stannite-type copper magnesium tin sulfide was studied in phonons at Γ and the response to a field (r²SCAN+rVV10), where its AMSET input static dielectric constant ε_0 equals 9.9 and its effective POP energy equals 38 meV.